DFT results

| crystal | space group | case | theory | remark | result | observed |
|---|---|---|---|---|---|---|
| orthorhombic antiperovskite Ca$_{3}$OSi | #62 | interstitial calcium, in the growth regime where the defect forms most readily | r²SCAN with HSE06 band edges | further charges may be stable | formation energy at the VBM for charge state +2 3.79 eV; formation energy at the VBM for charge state +1 4.39 eV; formation energy at the VBM for charge state 0 5.00 eV | - |
| Al$_{2}$Ge$_{2}$S$_{3}$Sr$_{4}$ | #164 | - | r²SCAN+rVV10 | - | V/N 25.2 Å^3/atom | - |
| Cu$_{3}$FeO$_{6}$ | #65 | - | DFT (r2SCAN) | - | avg. spin mag. moment per Fe (own + induced) 4.68 Bohr magnetons | - |
| Pd3Pt3In | P63/m | - | DFT (r2SCAN) | - | Pd 4d PDOS at E$_{F}$ (states/eV/Pd atom) 1.44; Pt 5d PDOS at E$_{F}$ (states/eV/Pt atom) 1.41; In 5s PDOS at E$_{F}$ (states/eV/In atom) 0.091; In 5p PDOS at E$_{F}$ (states/eV/In atom) 0.22 | - |
| BaCd$_{2}$O$_{4}$Tl$_{2}$ | #12 | - | DFT (PBEsol) | - | frequency of the lowest Γ-point optical mode (negative values denote imaginary frequencies) 13.51 1/cm | - |
| AgInSSe | #9 | nitrogen atom occupying a selenium lattice site | r²SCAN+rVV10 with HSE06 band edges | - | ZPL energy for electron capture by the 0 charge state 0.74 eV; structural relaxation energy after a defect of charge 0 captures an electron 0.15 eV; average vibrational quantum for electron capture by a centre of charge 0 34 meV; lower-bound Huang-Rhys factor for capture of an electron by the defect with charge 0 4.5; classical CC-diagram barrier to nonradiative electron trapping by a defect of charge 0 0.56 eV; emission maximum assuming radiative electron capture by a center of charge 0 0.58 eV | - |
| C$_{5}$H$_{16}$ClN$_{2}$O$_{4}$PPd | #2 | - | r²SCAN+rVV10 | - | avg. Bader vol. (Cl) 29.5 Å^3 | - |
| Cu$_{3}$NbS$_{2}$Te$_{2}$ | #35 | - | hybrid DFT (HSE06) | - | calculated band gap E$_{g}$ 1.70 eV | - |
| Dy$_{2}$O$_{3}$ (dysprosium sesquioxide) | #167 | - | DFT (r2SCAN) | 4f levels left out | hull distance 50 meV/atom; crystallographic density D$_{x}$ 8.55 g/cc | Dy2O3 (bcc, Ia-3): density 8.15 g/cm³ |
| Ga$_{3}$Hf$_{10}$Sb$_{3}$ | #189 | - | DFT (r2SCAN) | - | reflectance at a wavelength of 450 nm 52 %; reflectance at a wavelength of 550 nm 51 %; reflectance at a wavelength of 633 nm 52 %; reflectance at a wavelength of 650 nm 53 % | - |
| K2Cu2MgSe4 | C2/m | - | DFT (r2SCAN) | - | modulus of the copper nuclear quadrupole coupling e²Qq/h 21.3 MHz; highest zero-field quadrupole resonance frequency of the Cu nuclei 11.7 MHz; V$_{zz}$ at the Mg nucleus 1.72 ×10²¹ V/m²; asymmetry parameter η of the Mg EFG tensor 0.09; modulus of the magnesium nuclear quadrupole coupling e²Qq/h 8.27 MHz; highest zero-field quadrupole resonance frequency of the Mg nuclei 2.48 MHz | - |
| Co4AgPd | P4/mmm | - | PET-OMat-S (machine-learned potential) | without LO-TO splitting | highest Γ-point phonon frequency 251 1/cm | - |
| CaCl$_{6}$Cs$_{2}$Ge | #225 | - | r²SCAN+rVV10 | - | energy separation ΔE to the next valence band 1.24 eV | - |
| KAg2SbS4 | I-42m | holes | HSE06 + SOC | - | Seebeck coefficient at 900 K and a carrier concentration of 1e+18 cm⁻³ 589 uV/K; Seebeck coefficient at 900 K and a carrier concentration of 1e+19 cm⁻³ 393 uV/K; Seebeck coefficient at 900 K and a carrier concentration of 1e+20 cm⁻³ 212 uV/K; Seebeck coefficient at 900 K and a carrier concentration of 1e+21 cm⁻³ 108 uV/K | - |
| BaTiSe$_{3}$ (barium titanium selenide) | #36 | - | r²SCAN+rVV10 | - | plasma energy 0.63 eV; √⟨v_F²⟩ 2.76 ×10⁵ m/s; electrical resistivity times electron MFP 357 ×10⁻¹⁶ Ω m²; min. plasma freq. 0.56 eV; maximum plasma frequency 0.74 eV; best-axis ρλ 268 ×10⁻¹⁶ Ω m² | - |
| I$_{3}$La$_{3}$Ru | #11 | - | hybrid DFT (HSE06) | - | calculated minimum direct energy gap 0.17 eV; calculated energy gap including spin-orbit interaction 0.12 eV; calculated min. direct gap (incl. SOC) 0.16 eV | - |
| Fe$_{4}$Ge$_{2}$Y | #58 | ISPIN = 1 | DFT (r2SCAN) | - | V/N 13.7 Å^3/atom | - |
| Cl$_{4}$Cu$_{4}$O$_{12}$Te$_{5}$ | #85 | - | DFT (r2SCAN) | - | in-plane (ab) electron effective mass 43 m₀; m$_{e}$*[001] 39 m₀ | - |
| Ba$_{6}$In$_{5}$N | #167 | Ba and In on each other's sites, charge: 0 | DFT (r2SCAN) | - | energy cost of swapping two nearby atoms 2.02 eV | - |
| CuHf$_{5}$Ru$_{4}$ | #123 | - | DFT (r2SCAN) | - | minimum Hf–Ru interatomic distance 2.79 Å; minimum Hf–Cu interatomic distance 2.81 Å | - |
| C$_{4}$H$_{12}$Br$_{4}$PtS$_{2}$ | #14 | - | r²SCAN+rVV10 | - | hole effective mass at 16° from the normal to the ab plane 7.0 m₀; effective mass of holes at 16° to the a-axis 9.8 m₀; effective hole mass parallel to b 14 m₀ | - |
| CuNb$_{2}$ | #140 | - | DFT (PBEsol) | - | V/N 15.6 Å^3/atom | - |
| I$_{6}$NbRb$_{2}$ | #12 | - | hybrid DFT (HSE06) | - | calculated minimum direct energy gap 1.31 eV | - |
| Bi$_{3}$In$_{3}$Y$_{10}$ | #189 | - | DFT (r2SCAN) | - | rigidity modulus 41.7 GPa; Young's modulus of elasticity 102 GPa; ν 0.22; crystallographic density D$_{x}$ 6.59 g/cc; bulk modulus (K) 60.2 GPa; universal elastic anisotropy index 0.06 | - |
| FeInLa$_{3}$S$_{7}$ | #173 | - | DFT (r2SCAN) | - | avg. spin mag. moment per Fe (own + induced) 3.91 Bohr magnetons | - |
| BeCu$_{2}$GeS$_{4}$ | #121 | - | DFT (r2SCAN) | without LO-TO splitting | highest Γ-point phonon frequency 546 1/cm | - |
| Tb2ScNi6Al9 | P6/mmm | - | DFT (r2SCAN) | - | V/N 15.4 Å^3/atom | - |
| Fdd2 Ag2O3(110) on Fm-3m GeTe(111) | - | - | r²SCAN+rVV10 with HSE06 band edges | - | valence-band edge of Ag$_{2}$O$_{3}$ above that of GeTe -1.88 eV; conduction-band edge of Ag$_{2}$O$_{3}$ above that of GeTe -0.46 eV | - |
| GeLaNRu$_{2}$ | #63 | - | DFT (r2SCAN) | - | unscreened intraband plasma energy 3.41 eV; minimum Drude plasma frequency over polarization directions 2.70 eV; lowest plasmon excitation energy 9.24 eV; solar absorptance of an opaque sample 45 %; VLT (10 nm film) 22 %; width of the energy range where the principal components of Re ε differ in sign 0.00 eV | - |
| ordered Cd$_{0.5}$Mg$_{0.5}$S$_{0.5}$Se$_{0.5}$ | #160 | biaxial ε$_{∥}$ = -1.5%, (0001) plane | DFT (r2SCAN) | - | frequency of the lowest Γ-point optical mode (negative values denote imaginary frequencies) 29.28 1/cm; ⟨ε$_{∞}$⟩ 4.918; mean long-wavelength refractive index 2.218 | - |
| film of monoclinic Nb$_{2}$O$_{5}$(001) on hexagonal BaAgSb(10$\bar{1}$2) | - | - | r²SCAN+rVV10 with HSE06 band edges | - | valence-band edge of Nb$_{2}$O$_{5}$ above that of BaAgSb -4.28 eV; conduction-band edge of Nb$_{2}$O$_{5}$ above that of BaAgSb -0.529 eV | - |
| Co$_{3}$GaNd$_{3}$ | #63 | - | DFT (r2SCAN) | - | DOS at the Fermi level 0.69 per eV per atom | - |